First-principles data

Q: What does revM06 give for GdRhH₆ in R-3m, #166?
A: The unit cell volume (hexagonal axes) is 204.9 Å³ and the number of atoms in the cell is 24.

Q: What does PBEsol give for CaCeFe₂O₆ in R32, #155?
A: The unit cell volume (hexagonal axes, 30 atoms) is 319.1 Å³.

Q: What does PET-OMAD-S (machine-learned potential) give for Sn₃SeTe₂ in P-3m1, #164?
A: The cell volume V is 176.0 Å³ and the number of formula units Z is 1.

Task: estimate the SevenNet-l3i5 (machine-learned potential) result for Pd₈CoCuIn₆ in I4/mmm, #139.
Answer: unit cell volume (32 atoms) 545.8 Å³

Q: What does PBE give for cubic Ag2O in Pn-3m?
A: The unit-cell volume is 113.3 Å³ and the number of atoms in the cell is 6.

Q: What does HSE06 give for A15 Ta₃Sb?
A: The conventional cell volume (8 atoms) is 145.7 Å³ and the volume per atom is 18.22 Å³.

Task: estimate the PBEsol result for Cd₂SSe in Pmmn, #59.
Answer: volume of the conventional unit cell 167.7 Å³ and number of formula units Z 2

Q: What does PBEsol give for Mn₄Fe₂PbGa in P-4m2, #115 (remark: not the ground state; doubtful: the cells may be in different spin or electronic states, so their differences needn't come from the stated change)?
A: The volume of the unit cell is 101.3 Å³, the number of atoms in the cell is 8 and the volume per atom is 12.66 Å³.

Task: estimate the PET-MAD-S 1.6 (machine-learned potential) result for Fr4Mg2Se3S in Cm.
Answer: volume of the unit cell 755.1 Å³ and number of atoms in the cell 20

Q: What does r2SCAN+rVV10 give for eta-AuSn₄ in Ccce, #68?
A: The volume of the unit cell is 500.6 Å³, the number of formula units Z is 4 and the volume per atom is 25.03 Å³.

Task: estimate the r2SCAN+rVV10 result for GaAsHCl in P3m1, #156.
Answer: unit cell volume 85.28 Å³ and number of atoms in the cell 4

Q: What does r2SCAN give for Ni5Sb in Cmmm?
A: The cell volume is 142.7 Å³ and the number of formula units Z is 2.

Q: What does PBE give for Mn₂NiZn in P4/mmm, #123?
A: The volume of the unit cell is 52.63 Å³ and the number of formula units Z is 1.

Q: What does PBE give for CaGaSnH in P3m1?
A: The unit cell volume is 82.93 Å³ and the number of atoms in the cell is 4.

Task: estimate the LDA result for antifluorite Na₂O.
Answer: unit-cell volume (12 atoms) 159.8 Å³

Q: What does PET-MAD-S 1.6 (machine-learned potential) give for ZrSi₃C₂Ge₂ in Pmm2, #25?
A: The unit-cell volume (8 atoms) is 128.7 Å³.

Q: What does PBE give for α-GeTe in R3m, #160?
A: The conventional cell volume (hexagonal axes, 6 atoms) is 168.6 Å³.

Q: What does r2SCAN give for Zr₄Rh₄SbAs₃ in P-43m, #215?
A: The cell volume is 230.9 Å³, the number of formula units Z is 1 and the volume per atom is 19.24 Å³.

Task: estimate the PET-OMAD-S (machine-learned potential) result for ordered Sn₀.₅Ge₀.₅ in P6₃mc, #186.
Answer: unit cell volume (4 atoms) 114.0 Å³

Task: estimate the PET-OMAD-S (machine-learned potential) result for PbZnTe2 in I4/mcm (remark: doubtful).
Answer: conventional cell volume 421.9 Å³ and number of formula units Z 4

Task: estimate the r2SCAN+rVV10 result for Rb₂AcUTe₄ in P2/m, #10.
Answer: volume of the conventional unit cell (Z = 1) 328.9 Å³ and volume per atom 41.11 Å³

Q: What does MS2 give for TaIrCo2 in P4/mmm?
A: The volume of the unit cell is 50.78 Å³, the number of atoms in the cell is 4 and the volume per atom is 12.69 Å³.

Task: estimate the r2SCAN+rVV10 result for VPd₆In in P4/mmm, #123.
Answer: volume of the conventional unit cell 120.2 Å³ and number of formula units Z 1

Q: What does PBEsol give for Heusler FeCo2Ge in Fm-3m?
A: The conventional cell volume (Z = 4) is 181.5 Å³.